Computed values

According to DFT-r2SCAN, CaSO4 in P3121, #152 (without spin polarization) has a density of 3.01 g/cm^3 and an atomisation energy per atom of 5.08 eV per atom. Measurements on CaSO4 (Cmcm) find a cohesive energy of 2887.8 kJ/mol (298 K, standard enthalpy of atomisation). Measurements on CaSO4 (anhydrite, Cmcm) find a density of 2.98 g/cm³ (specific gravity).
According to r2SCAN+U+V, Ga2CrS2Cl2 in Cm, #8 (element: Cr) has a mean U_LR (r2SCAN) of 5.30 eV and a mean linear-response V (metal–ligand, r2SCAN) of 0.25 eV.
According to PET-OMAD-S (machine-learned potential), ordered CdTe0.5S0.5 in P-4m2, #115 has a vt (polycrystal) of 1.628 km/s and a Debye temperature from elastic constants of 177.2 K.
At the PBE0 level, ordered Sc0.5Al0.5N in P-4m2, #115 shows a calculated bandgap energy of 4.14 eV.
At the DFT-r2SCAN level, YH in Fm-3m, #225 shows a density of 4.33 g/cm^3, an atomisation energy per atom of 3.80 eV per atom and an electronic DOS g(EF) of 0.431 per eV per atom.
At the DFT-r2SCAN level, Ti2Sn in I4/mmm, #139 shows a magnetic moment per atom of 0.00 μB per atom.
At the PET-OMAD-S (machine-learned potential) level, TiHfSiGe in Cmm2, #35 shows a lowest ω_opt(Γ) (< 0 if imaginary) of -50.22 cm-1.
According to DFT-PBEsol, ZrTaSi2 in Pmc21, #26 has a density of states within about 0.2 eV of the Fermi energy of 0.420 states/eV per atom.
At the CHGNet 0.3.0 (machine-learned potential) level, α-WC (biaxial ε∥ = +2.25%, (10-10) plane) shows a lowest ω_opt(Γ) (< 0 if imaginary) of 351.9 cm-1.
According to DFT-r2SCAN, YHg2 in P6/mmm, #191 has a density of 11.38 g/cm^3, an atomisation energy per atom of 2.18 eV per atom and an electronic DOS g(EF) of 0.52 per eV per atom.
According to DFT-r2SCAN, Th2PtGe2 in P63mc, #186 has a cell volume per atom of 24.5 A^3/atom.
According to r2SCAN+U, LiMn4O8 in Pm has a density of 4.55 g/cm^3.
According to r2SCAN+rVV10, SiTeSe in I212121, #24 has a density of 4.41 g/cm^3, a signed distance to the hull of all other phases (positive above) of 18 meV per atom and an atomisation energy per atom of 3.62 eV per atom.
At the DFT-r2SCAN level, SrMnAsF in P4/nmm shows a net moment per magnetic atom from an unconstrained noncollinear calculation of 0.00 μB.
According to r2SCANh, LiAgFeF6 in P42nm, #102 has a highest magnetic moment on any atom of 4.04 μB, a net magnetization of 0.43 T and an energy of the lowest non-ferromagnetic order relative to the ferromagnetic state of 7 meV per magnetic atom.
At the DFT-r2SCAN level, WSeTe in P63mc shows a calculated bandgap energy of 0.96 eV.